First-principles data

## beta-SeO2 (Pmc21)
r2SCAN+rVV10 and r2SCAN results
maximum longitudinal piezoelectric stress coefficient: 1.08 C/m2
max. longitudinal piezo coefficient d: 37.0 pC/N
maximum shear piezoelectric charge constant: 55.6 pC/N
absolute hydrostatic piezoelectric constant dh: 26.0 pC/N
maximum longitudinal piezoelectric voltage coefficient g33*: 445 mV m/N
largest squared electromechanical coupling coefficient for thickness vibration: 30.3 %

## Ag4HgGe2S7 (Cc)
DFT (r2SCAN) results
maximum longitudinal piezoelectric stress coefficient: 0.59 C/m2
max. longitudinal piezo coefficient d: 17.4 pC/N
maximum shear piezoelectric charge constant: 31.5 pC/N
absolute hydrostatic piezoelectric constant dh: 7.2 pC/N
maximum longitudinal piezoelectric voltage coefficient g33*: 123 mV m/N
largest squared electromechanical coupling coefficient for thickness vibration: 3.0 %

## BaGa2GeSe6 (P1)
r2SCAN+rVV10 and r2SCAN results
maximum longitudinal piezoelectric stress coefficient: 0.76 C/m2
max. longitudinal piezo coefficient d: 17.6 pC/N
maximum shear piezoelectric charge constant: 38.2 pC/N
absolute hydrostatic piezoelectric constant dh: 6.1 pC/N
maximum longitudinal piezoelectric voltage coefficient g33*: 139 mV m/N
largest squared electromechanical coupling coefficient for thickness vibration: 6.4 %

## Ta2Rh2GaSb (I-42d)
DFT (r2SCAN) results
maximum longitudinal piezoelectric stress coefficient: 0.37 C/m2
max. longitudinal piezo coefficient d: 2.1 pC/N
maximum shear piezoelectric charge constant: 3.9 pC/N
absolute hydrostatic piezoelectric constant dh: 0.0 pC/N
maximum longitudinal piezoelectric voltage coefficient g33*: 9.0 mV m/N
largest squared electromechanical coupling coefficient for thickness vibration: 0.2 %